DFT results

Q: What does r²SCAN give for AlCoV2 (I4/mmm)?
A: The Vzz at the Co nucleus is 1.45 ×10²¹ V/m², the EFG asymmetry parameter η at the Co site is 0.00, the absolute value of eQV_zz/h at the cobalt nucleus is 14.7 MHz, the frequency of the uppermost Co NQR line is 3.15 MHz, the Vzz at the Al nucleus is 0.36 ×10²¹ V/m² and the EFG asymmetry parameter η at the Al site is 0.00.